First-principles data

Compound  Symmetry  Method  Result
CrGeNO  P4/mmm, #123  r2SCAN meta-GGA  unscreened plasma energy of free electrons 5.95 eV; least unscreened plasma energy over polarisations 2.53 eV; lowest plasmon 12.52 eV; plasmonic quality −ε1/ε2 at 633 nm 1.3; sunlight absorbed by an opaque piece 41 %
Bi3SbTe2Y6  C2/m, #12  r²SCAN+rVV10  unscreened plasma energy of free electrons 3.79 eV; least unscreened plasma energy over polarisations 3.74 eV; lowest plasmon 1.01 eV; width of clear window above plasmon 0.00 eV; sunlight absorbed by an opaque piece 62 %; daylight through a 10 nm film 40 %